At the r2SCAN level, Ca4Au5Si2 [No. 10] shows an E_hull of 85 meV atom⁻¹, a cohesive energy E_c of 3.86 eV per atom, a DOS at E_F of 0.38 per eV per atom, a bare linear specific-heat coefficient γ_b of 9.9 mJ/(mol K²), a ρ of 8.13 g/cc and a ΔE_f with SOC of -0.705 eV per atom.
At the r2SCAN+U level, FeTiIrO6 [No. 163] shows an E_hull of 97 meV atom⁻¹, a DOS at E_F of 0.31 per eV per atom, a bare linear specific-heat coefficient γ_b of 6.48 mJ/(mol K²), a ρ of 6.92 g/cc and a ΔE_f with SOC of -1.852 eV per atom.
At the r2SCAN level, Sr3Au4Sn2 [C2/m] shows an E_hull of 46 meV atom⁻¹, a cohesive energy E_c of 3.61 eV per atom, a DOS at E_F of 0.47 per eV per atom, a bare linear specific-heat coefficient γ_b of 9.90 mJ/(mol K²), a ρ of 9.00 g/cc and a ΔE_f with SOC of -0.767 eV per atom.
According to r2SCAN, SrLaMg4 [No. 216] has an E_hull of 17 meV atom⁻¹, a cohesive energy E_c of 2.21 eV per atom, a DOS at E_F of 0.60 per eV per atom, a bare linear specific-heat coefficient γ_b of 8.52 mJ/(mol K²) and a ρ of 3.01 g/cc.